Calculated properties

Compound; Symmetry; Case; Method; Remark; Result
monoclinic IrP2; P21/c; Vac_P, on the 4e position, fractional coordinates 0.34, 0.62, 0.13; r2SCAN with HSE06 band edges; further charges may be stable; "transition level above valence band (+1/0) 0.66 eV; transition level below conduction band (+1/0) 0.51 eV; transition level above valence band (0/-1) 0.91 eV; transition level below conduction band (0/-1) 0.25 eV"
delafossite AgAlO2; R-3m; N_O; hybrid DFT (HSE06); -; "transition level above valence band (0/-1) 0.96 eV; transition level below conduction band (0/-1) 1.84 eV"
hawleyite (CdS); -; Mo_i; hybrid DFT (HSE06); further charges may be stable; "transition level above valence band (+2/+1) 1.42 eV; transition level below conduction band (+2/+1) 0.69 eV"
alpha-Al2O3; R-3c; C on O's site next to Zr on Al's site; DFT (r2SCAN); "C_O–Zr_Al(+5) may not be converged; C_O–Zr_Al(+4) may not be converged; the host may rearrange around C_O–Zr_Al(+4); the host may rearrange around C_O–Zr_Al(+5)"; transition level above valence band (+5/+4) 0.19 eV
monoclinic HfO2; P21/c; Ag on Hf's site; r2SCAN with HSE06 band edges; -; "transition level above valence band (-1/-2) 2.19 eV; transition level below conduction band (-1/-2) 3.50 eV; transition level above valence band (-2/-3) 3.02 eV; transition level below conduction band (-2/-3) 2.67 eV"
SrMgP3O2N5; P21/c; Mg vacancy; r2SCAN with HSE06 band edges; further charges may be stable; "transition level above valence band (-1/-2) 1.55 eV; transition level below conduction band (-1/-2) 4.06 eV"
monoclinic BaGa2Si2O8; C2/c; Vac_O, 8f lattice site located at 0.25, 0.12, 0.0; DD-RSH-CAM; further charges may be stable; "transition level above valence band (+2/0) 4.44 eV; transition level below conduction band (+2/0) 4.16 eV"
monoclinic HgCd2S3; Cc; Hg_Cd, 4a (0.5, 0.08, 0.5); DD-RSH-CAM; -; "transition level above valence band (+2/0) 0.12 eV; transition level below conduction band (+2/0) 1.81 eV"
monoclinic Zn2Sn2AsP3; C2; Vac_P, direct coordinates 0.25 0.26 0.77, Wyckoff symbol 4c; hybrid DFT (HSE06); further charges may be stable; "transition level above valence band (+1/0) 0.60 eV; transition level below conduction band (+1/0) 0.80 eV; transition level above valence band (0/-1) 0.92 eV; transition level below conduction band (0/-1) 0.47 eV"
monoclinic Ag2In2SeS3; C2; Ni_In; r2SCAN+rVV10 with HSE06 band edges; -; "transition level above valence band (0/-1) 0.82 eV; transition level below conduction band (0/-1) 0.53 eV"
baddeleyite (ZrO2); -; O_i-Ta_Zr associate; DFT (r2SCAN); Ta_Zr–O_i(-2) is lower with its parts further apart; transition level above valence band (-1/-2) 4.10 eV
tetragonal Zn2TeSe; I-42d; F_Se; r2SCAN+rVV10 with HSE06 band edges; -; "transition level above valence band (+1/-1) 1.40 eV; transition level below conduction band (+1/-1) 0.89 eV"
bixbyite In2O3; Ia-3; Be_In; DFT (r2SCAN); -; transition level above valence band (0/-1) 0.51 eV
Cs2Ba3Cu2Sb2S10; C2/m; Br on S's site, site 8j at 0.17 0.26 0.23; r2SCAN+rVV10 with HSE06 band edges; further charges may be stable; "transition level above valence band (+1/-1) 0.94 eV; transition level below conduction band (+1/-1) 1.47 eV"
SrSnO3; Cmcm; N on O's site, site 8f at 0 0.37 0.55; r2SCAN with HSE06 band edges; further charges may be stable; "transition level above valence band (0/-1) 2.78 eV; transition level below conduction band (0/-1) 1.34 eV"
monoclinic GaAl3N4; Cm; N_i; hybrid DFT (HSE06); -; "transition level above valence band (+2/+1) 0.60 eV; transition level below conduction band (+2/+1) 4.29 eV; transition level above valence band (+1/0) 2.14 eV; transition level below conduction band (+1/0) 2.75 eV; transition level above valence band (0/-1) 2.35 eV; transition level below conduction band (0/-1) 2.54 eV"
SrHfSi3O9; P-6c2; F on O's site, site 12l at 0.09 0.39 0.12; hybrid DFT (HSE06); -; "transition level above valence band (+1/-1) 5.22 eV; transition level below conduction band (+1/-1) 1.33 eV"
Ba7Zr(BO3)6; R-3; interstitial O; hybrid DFT (HSE06); -; "transition level above valence band (+1/0) 0.44 eV; transition level below conduction band (+1/0) 5.30 eV; transition level above valence band (0/-2) 2.81 eV; transition level below conduction band (0/-2) 2.93 eV"
rhombohedral Sr3ZnPdO6; R-3c; Vac_O; r2SCAN with HSE06 band edges; -; "transition level above valence band (+1/0) 1.74 eV; transition level below conduction band (+1/0) 2.08 eV; transition level above valence band (0/-1) 2.94 eV; transition level below conduction band (0/-1) 0.88 eV"
stannite-type Cu2CdSiTe4; -; Cu_Cd; r2SCAN+rVV10 with HSE06 band edges; -; "transition level above valence band (0/-1) 0.04 eV; transition level below conduction band (0/-1) 1.25 eV"
krieselite (Al2GeO4F2); -; F_O, direct coordinates 0.03 0.25 0.28, Wyckoff symbol 4c; r2SCAN with HSE06 band edges; -; "transition level above valence band (+1/0) 4.88 eV; transition level below conduction band (+1/0) 1.59 eV; transition level above valence band (0/-1) 5.20 eV; transition level below conduction band (0/-1) 1.26 eV"
2H-YCuO2; -; Zr_Y; DD-RSH-CAM; -; "transition level above valence band (+1/-1) 3.75 eV; transition level below conduction band (+1/-1) 1.26 eV"
B4 MgSe; -; F_Se; hybrid DFT (HSE06); -; "transition level above valence band (+1/0) 2.98 eV; transition level below conduction band (+1/0) 0.70 eV; transition level above valence band (0/-1) 3.22 eV; transition level below conduction band (0/-1) 0.47 eV"
cubic BiIrSe; P213; N_Se; r2SCAN with HSE06 band edges; -; "transition level above valence band (+3/+1) 0.21 eV; transition level below conduction band (+3/+1) 0.96 eV; transition level above valence band (+1/0) 0.56 eV; transition level below conduction band (+1/0) 0.62 eV; transition level above valence band (0/-1) 0.66 eV; transition level below conduction band (0/-1) 0.52 eV"
monoclinic BaSc2Si3O10; P21/m; Mg_Sc; hybrid DFT (HSE06); -; "transition level above valence band (+1/0) 0.75 eV; transition level below conduction band (+1/0) 6.09 eV; transition level above valence band (0/-1) 0.99 eV; transition level below conduction band (0/-1) 5.84 eV"
tetragonal Ba3Hf2O7; I4/mmm; K_Ba, on the 4e position, fractional coordinates 0, 0, 0.19; r2SCAN with HSE06 band edges; -; "transition level above valence band (0/-1) 0.79 eV; transition level below conduction band (0/-1) 4.40 eV"
cubic Y2(CO3)3; I213; Ca_Y; r2SCAN with HSE06 band edges; further charges may be stable; "transition level above valence band (0/-1) 2.18 eV; transition level below conduction band (0/-1) 5.55 eV"
trigonal GaAlN2; P3m1; O_N, 1b position, fractional coordinates 1/3, 2/3, 0.87; hybrid DFT (HSE06); further charges may be stable; "transition level above valence band (+1/-1) 4.15 eV; transition level below conduction band (+1/-1) 0.06 eV"
tetragonal Sr4Bi2O; I4/mmm; Vac_Bi; r2SCAN+rVV10 with HSE06 band edges; By its imaginary polar vibration the perfect crystal would distort at 0 K, and these numbers are for the undistorted form; "transition level above valence band (+2/+1) 0.48 eV; transition level below conduction band (+2/+1) 0.94 eV; transition level above valence band (+1/0) 1.42 eV; transition level below conduction band (+1/0) 0.00 eV"
orthorhombic Cs2CdSn3Se8; P212121; Co_Sn, 4a (0.23, 0.43, 0.98); DD-RSH-CAM; -; "transition level above valence band (0/-1) 0.53 eV; transition level below conduction band (0/-1) 2.08 eV; transition level above valence band (-1/-2) 1.25 eV; transition level below conduction band (-1/-2) 1.36 eV"
orthorhombic HgZn2S3; Fdd2; H_i; DD-RSH-CAM; further charges may be stable; "transition level above valence band (+1/-1) 2.50 eV; transition level below conduction band (+1/-1) 0.10 eV"
tetragonal InAlN2; I-42d; H_i; r2SCAN with HSE06 band edges; -; "transition level above valence band (+1/0) 2.51 eV; transition level below conduction band (+1/0) 0.03 eV"